First-principles data

r2SCAN+rVV10 run on Zn7Hg7GdLiSe8S8 [Cm] finished: volume of the unit cell = 1552 Å³, number of formula units Z = 2
PET-OMat-S (machine-learned potential) run on Zn2Pb2TeSe3 [Fmm2] finished: cell volume (32 atoms) = 1045 Å³
PET-MAD-S 1.6 (machine-learned potential) run on Ti2WNbSi4 [Pmm2] finished: cell volume = 120.6 Å³, number of formula units Z = 1, volume per atom = 15.08 Å³
r2SCAN run on ScMg2Ca4NaS8 [C2/m] finished: volume of the unit cell (32 atoms) = 669.1 Å³
HSE06+D3(BJ) run on ThSe2Cl2 [C2/m] finished: cell volume = 560.7 Å³, number of formula units Z = 4
PBEsol run on antifluorite Rb2Se finished: conventional cell volume = 503.5 Å³, number of atoms in the cell = 12
LDA run on LiAg2H6 [P321] finished: unit cell volume (Z = 1) = 76.85 Å³
r2SCAN+SOC run on GaIrGe2 [Cmcm] finished: volume of the conventional unit cell (Z = 4) = 264.2 Å³, volume per atom = 16.51 Å³